Computed values

compound & space group & system & functional & result \\
\hline
monoclinic intermetallic Tm$_{5}$Ru$_{2}$ & C2/c, #15 & - & DFT-r2SCAN & energy of formation -0.44 eV per atom \\
monoclinic In$_{3}$GaAl$_{2}$As$_{6}$ (indium gallium aluminum arsenide) & Cm, #8 & +1.2% (001) biaxial strain & DFT-PBEsol & mean electron mass 0.03 electron masses \\
tetragonal BaCaSb (barium calcium antimonide) & P4/nmm, #129 & - & DFT-HSE06 & computed band gap 0.00 eV \\
monoclinic NaLa$_{2}$RhO$_{6}$ (sodium lanthanum rhodium oxide) & P2$_{1}$/c, #14 & - & DFT-r2SCAN & magnetisation 0.18 T \\